Calculated properties

According to LDA, copper silver oxide (CuAgO2) (I4122) has a volume of the conventional unit cell (Z = 4) of 191.5 Å³ and a volume per atom of 11.97 Å³. At the r2SCAN level, cesium vanadium selenide (Cs2VSe3) (Cmcm) shows a volume of the conventional unit cell of 829.4 Å³ and a number of formula units Z of 4. At the rev-vdW-DF2 level, K2Zn(CN)4 (Fd-3m) shows a volume of the conventional unit cell of 1952 Å³ and a number of formula units Z of 8. At the PBEsol level, K2PdC2 (P-3m1) shows a volume of the conventional unit cell (5 atoms) of 116.1 Å³. According to r2SCAN, La5YAu4Ga2 (I4mm) has a volume of the conventional unit cell of 629.1 Å³, a number of atoms in the cell of 24 and a volume per atom of 26.21 Å³. According to HSE06, Be2GeP4Sn (I-4) has a volume of the conventional unit cell of 296.5 Å³ and a number of formula units Z of 2. According to r2SCAN, aluminum niobium oxide (AlNbO4) (P2/c) has a volume of the conventional unit cell of 120.4 Å³ and a number of atoms in the cell of 12. At the SevenNet-l3i5 (machine-learned potential) level, scandium aluminum oxide (ScAlO3) (Imma) shows a volume of the conventional unit cell (20 atoms) of 195.5 Å³. At the r2SCAN level, Y2ScAl6 (P6/mmm) shows a volume of the conventional unit cell (Z = 1) of 180.5 Å³ and a volume per atom of 20.06 Å³. At the SevenNet-0 (machine-learned potential) level, tungsten nitride (W3N8) (Cmmm) (remark: doubtful: it relaxed to a cell whose proportions differ from the given one's by over 8%) shows a volume of the conventional unit cell (22 atoms) of 285.3 Å³ and a volume per atom of 12.97 Å³. According to PBEsol, wurtz-stannite CdCu2S4Si has a volume of the conventional unit cell (Z = 2) of 300.3 Å³ and a volume per atom of 18.77 Å³. At the r2SCAN+D3(BJ) level, C16H22Br6F2As2Sn (P-1) shows a volume of the conventional unit cell of 666.7 Å³ and a number of atoms in the cell of 49.